Calculated properties

Formula & Symmetry & Method & Unit cell volume (Z = 2) [Å³] \\
\hline
Pb3S2Se & I4/mmm & DFT (PBE) & 337.4 \\